{"compound": "ZnCd4S2Te3", "space_group": "R3m", "method": "PET-MAD-S 1.6 (machine-learned potential)", "conventional cell volume (hexagonal axes) [Å³]": 891.3, "number of formula units Z": 3, "volume per atom [Å³]": 29.71}
{"compound": "In3AlO6", "space_group": "R3", "method": "SevenNet-l3i5 (machine-learned potential)", "conventional cell volume (hexagonal axes) [Å³]": 358.5, "number of formula units Z": 3, "volume per atom [Å³]": 11.95}
{"compound": "AlIn2Ga9N12", "space_group": "Cm, No. 8", "method": "GFN1-xTB (tight binding)", "conventional cell volume (Z = 2) [Å³]": 649.0}
{"compound": "EuTiO3", "space_group": "Imma", "method": "DFT (r2SCAN)", "conventional cell volume (20 atoms) [Å³]": 236.0}
{"compound": "NbMoSe4", "space_group": "P-6m2, No. 187", "method": "PBE+D3(BJ)", "conventional cell volume [Å³]": 122.0, "number of atoms in the cell": 6}
{"compound": "Bi12TiO20", "space_group": "I23", "method": "rVV10", "conventional cell volume [Å³]": 1097, "number of formula units Z": 2, "volume per atom [Å³]": 16.62}
{"compound": "HoSc(BO3)2", "space_group": "R-3", "method": "hybrid DFT (HSE06)", "conventional cell volume (hexagonal axes) [Å³]": 324.9, "number of formula units Z": 3}
{"compound": "rubidium magnesium trichloride", "space_group": "Pm-3m, No. 221", "method": "PET-OMAD-S+D3(BJ) (machine-learned potential)", "conventional cell volume [Å³]": 118.1, "number of atoms in the cell": 5, "volume per atom [Å³]": 23.62}
{"compound": "HgGaO2", "space_group": "C2/m", "method": "DFT (r2SCAN)", "conventional cell volume (48 atoms) [Å³]": 681.1}
{"compound": "tetragonal strontium acetylide", "space_group": "I4/mmm, No. 139", "method": "DFT (r2SCAN)", "conventional cell volume [Å³]": 114.8, "number of formula units Z": 2}
{"compound": "TlZrF5", "space_group": "P21/c, No. 14", "method": "DFT (r2SCAN)", "conventional cell volume (Z = 4) [Å³]": 419.7}
{"compound": "YScN2", "space_group": "C2/m", "method": "hybrid DFT (HSE06)", "conventional cell volume [Å³]": 311.6, "number of atoms in the cell": 24}